Calculated properties

Compound	Space group	Method	Remark	Result
SrVCoP2	I-4m2	DFT-PBEsol	-	cell volume V (Z = 2) 169.6 Å³
Rh2CdPb2Ge	Fmm2	SevenNet-0 (machine-learned potential)	-	cell volume V (24 atoms) 496.7 Å³
Sn4SSe7	Pm	r2SCAN+D3(BJ)-ATM	-	cell volume V (12 atoms) 314.1 Å³
TiFe4S4	I4/m	DFT (r2SCAN)	doubtful	cell volume V 280.4 Å³; number of atoms in the cell 18
Na3Y2CrO6	C2/m	r2SCAN+U	-	cell volume V (24 atoms) 302.2 Å³
RbTiBr3	P6_3/mmc	r2SCAN+rVV10	-	cell volume V (Z = 2) 298.8 Å³; volume per atom 29.88 Å³
KGeF3	P21/m	DFT (r2SCAN)	-	cell volume V 184.0 Å³; number of formula units Z 2
BSb3N	P321	DFT (r2SCAN)	-	cell volume V 1033 Å³; number of atoms in the cell 45; volume per atom 22.96 Å³
Rb2KAu3Bi2	R-3m	DFT-PBEsol	-	cell volume V (hexagonal axes, Z = 3) 773.5 Å³; volume per atom 32.23 Å³
Zr2VIn3	R-3m	DFT (r2SCAN)	-	cell volume V (hexagonal axes) 378.5 Å³; number of atoms in the cell 18; volume per atom 21.03 Å³
zinc metastannate (ZnSnO3)	R3c	rev-vdW-DF2	-	cell volume V (hexagonal axes) 353.6 Å³; number of atoms in the cell 30
CsHfReN4	R-3m	DFT (r2SCAN)	-	cell volume V (hexagonal axes, Z = 6) 943.3 Å³; volume per atom 22.46 Å³
AuAg2AsO4	I-42m	DFT-PBE	-	cell volume V 243.6 Å³; number of atoms in the cell 16
Pd2S	I4_1/amd	r2SCAN+rVV10	-	cell volume V (Z = 4) 197.9 Å³
Ca2PtO4	I4/mmm	DFT (r2SCAN)	-	cell volume V (14 atoms) 181.0 Å³
In3BN2P2	P3m1	DFT-PBEsol	-	cell volume V (8 atoms) 133.9 Å³; volume per atom 16.73 Å³
NaInBiH	P63mc	PET-MAD-S 1.6 (machine-learned potential)	-	cell volume V 206.6 Å³; number of atoms in the cell 8
Nd(NO3)3·6H2O	P-1	r2SCAN+rVV10	-	cell volume V (Z = 2) 594.0 Å³
BaFe2Se3	Pnma	PBE+D3	-	cell volume V (Z = 4) 566.2 Å³
Pd7InSb2	I4/mmm	PET-MAD-S 1.6 (machine-learned potential)	-	cell volume V (20 atoms) 358.9 Å³
yttrium niobate (YNbO4)	P-4m2	DFT (r2SCAN)	-	cell volume V 68.75 Å³; number of atoms in the cell 6; volume per atom 11.46 Å³
MgIrAgIn	P-42m	DFT-PBEsol	-	cell volume V (Z = 4) 268.2 Å³
PbSn3O8	Cmmm	DFT-PBEsol	-	cell volume V 303.4 Å³; number of atoms in the cell 24
SrAs	P-62m	DFT (LDA)	-	cell volume V (12 atoms) 346.4 Å³
V2Te3	C2/m	r2SCAN+rVV10	-	cell volume V (20 atoms) 516.4 Å³; volume per atom 25.82 Å³
AuCu I	-	DFT-PBEsol	-	cell volume V (2 atoms) 28.34 Å³
Tl2Ga2SeTe3	Pma2	DFT-PBEsol	-	cell volume V 456.1 Å³; number of atoms in the cell 16; volume per atom 28.51 Å³
CuMg2Se6	P2_1/c	r2SCAN+rVV10	-	cell volume V 389.9 Å³; number of formula units Z 2
diiron arsenide (Fe2As)	P-62m	DFT-PBE	-	cell volume V (Z = 3) 113.0 Å³
tristrontium magnesium disilicate (Sr3MgSi2O8)	C2/c	DFT (r2SCAN)	-	cell volume V (56 atoms) 715.7 Å³
Ga2Al3BiSb3As	P1	DFT (r2SCAN)	-	cell volume V 283.1 Å³; number of atoms in the cell 10
BaAg2ZrF8	P2/m	DFT (r2SCAN)	-	cell volume V 194.3 Å³; number of formula units Z 1